According to DFT-HSE06, LiNiSnO4 (Imma) (remark: the magnetic order is undecided) has a net magnetic moment of 1.00 μB per formula unit.
According to DFT-r2SCAN, TlAg11V12F72 (C2/m) has a net moment per formula unit of 0.00 μB.
According to DFT-r2SCAN, VBe8Sn7As16 (I-4) has a net moment of 0.00 μB/formula unit.
According to DFT-r2SCAN, Mg17Si12 (I-43m) has a total spin moment of 0.00 μB/formula unit.
At the r2SCAN+rVV10 level, HfZr2Se6 (P-3m1) shows a net magnetic moment per formula unit of 0.00 μB.
According to DFT-PBEsol, NaCaLa4Pt6As6 (R-3) has a total spin moment per formula unit of 0.00 μB.
According to DFT-r2SCAN, CeCo2Si2 (I4/mmm) has a net magnetic moment of 0.4 μB/formula unit.
According to WC, Co2Cu (I4/mmm) (remark: another spin order may be lower) has a total spin moment per formula unit of 3.15 μB.
According to r2SCAN+rVV10, CsLa2CuSe4 (Cmcm) has a net magnetic moment per formula unit of 0.00 μB.
At the r2SCAN+rVV10 level, Cu3AlP2 (Pna2_1) shows a total magnetic moment of 0.00 μB/formula unit.
According to DFT-r2SCAN, α-BiB3O6 has a total magnetic moment per formula unit of 0.00 μB.
At the DFT-r2SCAN level, ZnCl2 (Pnma) shows a net moment of 0.00 μB/formula unit.
At the r2SCAN+D4 level, xenotime YPO4 (I4_1/amd) shows a net moment per formula unit of 0.00 μB.
At the DFT-PBEsol level, Ba11(CN2)2N6 (P4_2nm) shows a total spin moment per formula unit of 0.00 μB.
According to r2SCAN+rVV10, K2Th2Se5 (Cmcm) has a net moment of 0.00 μB per formula unit.
According to DFT-r2SCAN, MnPtPdNi5 (P4/mmm) (remark: another spin order may be lower) has a total magnetic moment of 7.99 μB per formula unit.
At the DFT-HSE06 level, LiNb3O8 (P2_1/c) shows a total spin moment of 0.00 μB/formula unit.
At the DFT-PBE level, ZrRuH (P4/mmm) shows a total spin moment of 0.00 μB/formula unit.
At the DFT-r2SCAN level, Sr2Fe2O5 (Ima2) shows a magnetic moment of 0.00 μB/formula unit.
According to DFT-r2SCAN, Sr6Ge (P2_1/c) (remark: the magnetic order is undecided) has a total magnetic moment of 0.48 μB/formula unit.
At the DFT-r2SCAN level, AlB2-type MnB2 (P6/mmm) shows a net magnetic moment of 0.00 μB/formula unit.
At the DFT (LDA) level, L10 FeNi shows a total magnetic moment of 3.02 μB per formula unit.
According to r2SCAN+rVV10, YAl3(BO3)3(OH)3 (Cc) has a total spin moment per formula unit of 0.00 μB.
According to r2SCAN+rVV10, CaGa2Te4 (P4/nbm) has a total spin moment of 0.00 μB/formula unit.